DFT results

r²SCAN gives tetragonal Zr4RuBi2 [I4/mcm, #140] a Fermi-level DOS projected onto Zr 4d orbitals (per eV per Zr atom) of 1.06, a Fermi-level DOS projected onto Ru 4d orbitals (per eV per Ru atom) of 0.77, a Fermi-level DOS projected onto Bi 6s orbitals (per eV per Bi atom) of 0.006 and a Fermi-level DOS projected onto Bi 6p orbitals (per eV per Bi atom) of 0.089.
r²SCAN predicts that La2ScRh3Sb4 [P-4m2] has a Fermi-level DOS projected onto La 5d orbitals (per eV per La atom) of 0.40, a Fermi-level DOS projected onto La 4f orbitals (per eV per La atom) of 0.095, a Fermi-level DOS projected onto Sc 3d orbitals (per eV per Sc atom) of 0.77, a Fermi-level DOS projected onto Rh 4d orbitals (per eV per Rh atom) of 0.48, a Fermi-level DOS projected onto Sb 5s orbitals (per eV per Sb atom) of 0.031 and a Fermi-level DOS projected onto Sb 5p orbitals (per eV per Sb atom) of 0.22.
r²SCAN gives hexagonal La2Pd6Sb3 [P-62m, #189] a Fermi-level DOS projected onto La 5d orbitals (per eV per La atom) of 0.46, a Fermi-level DOS projected onto La 4f orbitals (per eV per La atom) of 0.058, a Fermi-level DOS projected onto Pd 4d orbitals (per eV per Pd atom) of 0.22, a Fermi-level DOS projected onto Sb 5s orbitals (per eV per Sb atom) of 0.025 and a Fermi-level DOS projected onto Sb 5p orbitals (per eV per Sb atom) of 0.30.
r²SCAN predicts that tetragonal Ti2Ni3Zn [P4/mmm, #123] has a Fermi-level DOS projected onto Ti 3d orbitals (per eV per Ti atom) of 1.23, a Fermi-level DOS projected onto Ni 3d orbitals (per eV per Ni atom) of 0.60 and a Fermi-level DOS projected onto Zn 3d orbitals (per eV per Zn atom) of 0.010.
r2SCAN+U gives MnFeO4 [P2/c] a Fermi-level DOS projected onto Mn 3d orbitals (per eV per Mn atom) of 0.12, a Fermi-level DOS projected onto Fe 3d orbitals (per eV per Fe atom) of 0.17 and a Fermi-level DOS projected onto O 2p orbitals (per eV per O atom) of 0.26.
r²SCAN predicts that tetragonal Zr2NbRu5Si2 [P4/mbm, #127] has a Fermi-level DOS projected onto Zr 4d orbitals (per eV per Zr atom) of 0.53, a Fermi-level DOS projected onto Nb 4d orbitals (per eV per Nb atom) of 0.21, a Fermi-level DOS projected onto Ru 4d orbitals (per eV per Ru atom) of 0.55 and a Fermi-level DOS projected onto Si 3p orbitals (per eV per Si atom) of 0.088.
r²SCAN gives W2C [Pnnm] a Fermi-level DOS projected onto W 5d orbitals (per eV per W atom) of 0.63 and a Fermi-level DOS projected onto C 2p orbitals (per eV per C atom) of 0.097.
r²SCAN predicts that MgCu2-type BaRh2 has a Fermi-level DOS projected onto Ba 5d orbitals (per eV per Ba atom) of 0.15 and a Fermi-level DOS projected onto Rh 4d orbitals (per eV per Rh atom) of 1.04.
r²SCAN predicts that trigonal Zr4CSb2P [P-3m1, #164] has a Fermi-level DOS projected onto Zr 4d orbitals (per eV per Zr atom) of 0.74, a Fermi-level DOS projected onto C 2p orbitals (per eV per C atom) of 0.13, a Fermi-level DOS projected onto Sb 5s orbitals (per eV per Sb atom) of 0.019, a Fermi-level DOS projected onto Sb 5p orbitals (per eV per Sb atom) of 0.44 and a Fermi-level DOS projected onto P 3p orbitals (per eV per P atom) of 0.12.
r²SCAN predicts that orthorhombic Ca6Zn5Si [Cmmm, #65] has a Fermi-level DOS projected onto Ca 3d orbitals (per eV per Ca atom) of 0.48, a Fermi-level DOS projected onto Zn 3d orbitals (per eV per Zn atom) of 0.004 and a Fermi-level DOS projected onto Si 3p orbitals (per eV per Si atom) of 0.24.
r²SCAN predicts that tetragonal SrScPt2 [P4/mmm, #123] has a Fermi-level DOS projected onto Sr 4d orbitals (per eV per Sr atom) of 0.49, a Fermi-level DOS projected onto Sc 3d orbitals (per eV per Sc atom) of 0.65 and a Fermi-level DOS projected onto Pt 5d orbitals (per eV per Pt atom) of 0.16.
r2SCAN+U+rVV10 predicts that rhombohedral CsAg4Mn3Cl12 [R32, #155] has a Fermi-level DOS projected onto Ag 4d orbitals (per eV per Ag atom) of 0.39, a Fermi-level DOS projected onto Mn 3d orbitals (per eV per Mn atom) of 0.71 and a Fermi-level DOS projected onto Cl 3p orbitals (per eV per Cl atom) of 0.44.